{"formula": "ZrMn6AlIn3Sn2", "sg": "P-6m2, No. 187", "case": "ferromagnetic (10-11) planes stacked antiferromagnetically", "xc": "r²SCAN", "remark": "doubtful: it includes the strain energy of another functional's geometry", "total energy relative to the ferromagnetically initialized calculation [meV per Mn atom]": 14.66}